{"compound": "monoclinic LaB₃O₆", "space_group": "C2/c", "system": "holes", "method": "r2SCAN + spin-orbit coupling", "(PF/τ)_max (300 K) [×10¹⁰ W/(m K² s)]": 18, "(PF/τ)_max (600 K) [×10¹⁰ W/(m K² s)]": 27, "(PF/τ)_max (900 K) [×10¹⁰ W/(m K² s)]": 31}